At the GGA-PBEsol level, BeZn4S2Se3 in R3m shows a lowest zone-center optical phonon frequency (negative if imaginary) of 40.66 cm⁻¹.
According to r²SCAN, YZrRu in P6̄2m has a mean imaginary dielectric constant ε₂ due to interband transitions at wavelengths of 800 to 2500 nm of 35.